First-principles data

According to r²SCAN, CuGdAs2 (space group P4/nmm) has a band centre from the Fermi level (filled shells, As 4s) of -11.02 eV, an electrons per atom (filled shells, As 4p) of 3.7 and a band centre from the Fermi level (filled shells, As 4p) of -3.19 eV.

At the r²SCAN+rVV10 level, Bi2Y4TeSe (space group P2/m) shows a band centre from the Fermi level (filled shells, Te 5s) of -12.96 eV, an electrons per atom (filled shells, Te 5p) of 4.5, a band centre from the Fermi level (filled shells, Te 5p) of -4.66 eV, an electrons per atom (filled shells, Se 4p) of 4.7 and a band centre from the Fermi level (filled shells, Se 4p) of -5.01 eV.

According to r²SCAN+rVV10, La8SiBi3Te4 (space group R-3m) has a band centre from the Fermi level (filled shells, Te 5p) of -3.74 eV.

According to r²SCAN, Ga2AgS4 (space group P-42m) has a band centre from the Fermi level (filled shells, S 3p) of -2.71 eV.

According to r²SCAN, UHSe (space group P-6m2) has a band centre from the Fermi level (filled shells, Se 4p) of -4.04 eV.

According to r²SCAN+rVV10, Pb4HgSe5 (space group I4/mmm) has a band centre from the Fermi level (filled shells, Se 4p) of -2.48 eV.

At the r²SCAN+rVV10 level, YLa2P2 (space group P4/mbm) shows a band centre from the Fermi level (filled shells, P 3p) of -3.11 eV.

At the r²SCAN level, Pa2H2SeS (space group P-3m1) shows a band centre from the Fermi level (filled shells, Se 4p) of -4.40 eV, an electrons per atom (filled shells, S 3p) of 4.2 and a band centre from the Fermi level (filled shells, S 3p) of -5.15 eV.